rVV10 run on HfTiSe2Te2 (space group P2/m), +2% uniaxial strain along [010], other dimensions held finished: mean density of states in a window of roughly ±0.2 eV centred on EF = 0.307 states/eV per atom, E(ε) − E(0) = 2.220 meV atom⁻¹, tension-positive uniaxial stress = 1.372 GPa
vdW-DF run on Ca6AlSnO2 (space group Fm-3m, No. 225), +3% biaxial strain in the (001) plane finished: mean density of states in a window of roughly ±0.2 eV centred on EF = 0.440 states/eV per atom